Computed values

Compound & Space group & Theory & Remark & Result \\
\hline
triclinic CeHf$_{3}$O$_{8}$ & P1, No. 1 & r²SCAN & signs depend on the cell's orientation & piezoelectric strain coefficient (d21) -2.5 pC/N; piezoelectric strain coefficient (d22) -3.0 pC/N; piezoelectric strain coefficient (d23) -1.7 pC/N; piezoelectric strain coefficient (d24) 10.2 pC/N; piezoelectric strain coefficient (d25) 7.1 pC/N; piezoelectric strain coefficient (d26) 8.5 pC/N \\
rhombohedral MnCr$_{2}$TiO$_{6}$ & R3, No. 146 & r²SCAN+U and HSE06 & signs depend on the cell's orientation & piezoelectric strain coefficient (d11) -1.5 pC/N; piezoelectric strain coefficient (d14) 1.7 pC/N; piezoelectric strain coefficient (d15) -6.9 pC/N; piezoelectric strain coefficient (d22) -1.8 pC/N; piezoelectric strain coefficient (d31) -1.4 pC/N; piezoelectric strain coefficient (d33) 2.1 pC/N \\
zinc-blende BeS & F-43m & r²SCAN & signs depend on the cell's orientation & piezoelectric strain coefficient (d14) -2.7 pC/N \\
MgZnS2 & Cm & r²SCAN & signs depend on the cell's orientation & piezoelectric strain coefficient (d31) 1.0 pC/N; piezoelectric strain coefficient (d32) -2.2 pC/N; piezoelectric strain coefficient (d33) 1.2 pC/N; piezoelectric strain coefficient (d35) -3.9 pC/N \\
monoclinic CaSn$_{3}$S$_{4}$ & Pm, No. 6 & r²SCAN+rVV10 and r²SCAN & signs depend on the cell's orientation & piezoelectric strain coefficient (d31) 9.1 pC/N; piezoelectric strain coefficient (d32) -4.6 pC/N; piezoelectric strain coefficient (d33) -5.7 pC/N; piezoelectric strain coefficient (d35) 12.7 pC/N \\